Calculated properties

r2SCAN+D4 run on triclinic Hg2BO3 (P-1) finished: conventional cell volume = 193.8 Å³, number of formula units Z = 2, volume per atom = 16.15 Å³
GGA-PBEsol run on Mg5CdTe6 (Pm) finished: unit cell volume = 402.0 Å³, number of formula units Z = 1
AM05 run on wurtzite InN finished: unit-cell volume = 62.08 Å³, number of atoms in the cell = 4
r2SCAN meta-GGA run on monoclinic EuAgW2O8 (C2/m) finished: unit cell volume (48 atoms) = 627.4 Å³
r2SCAN meta-GGA run on cubic ScNb3N4 (Pm-3m) finished: volume of the unit cell (Z = 1) = 86.16 Å³, volume per atom = 10.77 Å³
r2SCAN+rVV10 run on La4ScGa3O12 (P-1) finished: volume of the unit cell (20 atoms) = 241.8 Å³, volume per atom = 12.09 Å³
mBEEF run on infinite-layer YNiO2 (P4/mmm) (remark: doubtful) finished: volume of the conventional unit cell = 46.83 Å³, number of atoms in the cell = 4
r2SCAN+rVV10 run on tetragonal CsBaNb22Bi4 (P4mm) finished: unit cell volume (28 atoms) = 670.6 Å³
DFT-LDA run on orthorhombic Pb3HfTi2O9 (Cmmm) finished: cell volume V (Z = 2) = 373.7 Å³
r2SCAN meta-GGA run on triclinic BeInAlTe3Se (P1) finished: volume of the unit cell (7 atoms) = 205.8 Å³
MACE-MPA-0 (machine-learned potential) run on cubic PbSe (F-43m) finished: unit-cell volume = 323.6 Å³, number of atoms in the cell = 8, volume per atom = 40.44 Å³
GGA-PBEsol run on LaY3Se6 (Fdd2) finished: volume of the unit cell (80 atoms) = 2334 Å³
r2SCAN meta-GGA run on monoclinic HgV2O6 (C2/m) (remark: doubtful) finished: conventional cell volume = 239.7 Å³, number of atoms in the cell = 18
r2SCAN meta-GGA run on orthorhombic CaY2O4 (Pnma) finished: volume of the conventional unit cell (28 atoms) = 388.6 Å³
DFT-LDA run on α-GaGeTe finished: unit cell volume (hexagonal axes) = 486.3 Å³, number of formula units Z = 6, volume per atom = 27.02 Å³
MACE-MPA-0 (machine-learned potential) run on hexagonal SiSn (P63/mmc) finished: volume of the conventional unit cell = 92.51 Å³, number of formula units Z = 2, volume per atom = 23.13 Å³
r2SCAN+rVV10 run on ZrSBr (Pmmn) finished: volume of the unit cell = 145.3 Å³, number of formula units Z = 2, volume per atom = 24.22 Å³
r2SCAN+rVV10 run on CdCl2-type FeCl2 finished: unit-cell volume (hexagonal axes) = 190.1 Å³, number of atoms in the cell = 9, volume per atom = 21.12 Å³
GGA-PBE run on KTbTe4 (P4/nbm) finished: volume of the conventional unit cell = 420.4 Å³, number of atoms in the cell = 12
DFT-LDA run on wurtzite GaN (P63mc) finished: volume of the conventional unit cell = 45.98 Å³, number of formula units Z = 2
r2SCAN meta-GGA run on orthorhombic K3Al2(AsO4)3 (Pna21) finished: conventional cell volume (80 atoms) = 1342 Å³, volume per atom = 16.77 Å³
DFT-LDA run on cubic HfSi (F-43m) finished: conventional cell volume = 209.1 Å³, number of atoms in the cell = 8, volume per atom = 26.14 Å³
BEEF-vdW run on BaAg2MoS4 (I222) (remark: not the ground state) finished: volume of the conventional unit cell (16 atoms) = 407.5 Å³
GGA-PBEsol run on rhombohedral Fe2PtMn3Ni2 (R3m) (remark: doubtful) finished: volume of the conventional unit cell (hexagonal axes, 24 atoms) = 269.3 Å³
HSEsol run on MgBe2F6 (C2) finished: conventional cell volume (Z = 2) = 240.5 Å³
GGA-PBE run on tetragonal Cs2TaCl6 (I4/mmm) finished: volume of the unit cell = 598.9 Å³, number of atoms in the cell = 18, volume per atom = 33.27 Å³
GGA-PBEsol run on CsCl-type CaHg (Pm-3m) finished: volume of the unit cell = 51.62 Å³, number of formula units Z = 1, volume per atom = 25.81 Å³
r2SCAN meta-GGA run on orthorhombic Y2Cu3Ga (Imm2) finished: volume of the conventional unit cell (Z = 2) = 230.5 Å³
PET-OMAD-S (machine-learned potential) run on orthorhombic TaWN2 (Cmc21) finished: unit cell volume (Z = 4) = 166.1 Å³
r2SCAN meta-GGA run on Ir2Ga2Ge (P-3m1) finished: volume of the unit cell (Z = 1) = 79.15 Å³, volume per atom = 15.83 Å³
rev-vdW-DF2 run on monoclinic Ti3Se4Te2 (C2/m) finished: unit cell volume (Z = 2) = 418.6 Å³
r2SCAN meta-GGA run on La11Co4Ge6 (C2/m) finished: unit cell volume = 1118 Å³, number of atoms in the cell = 42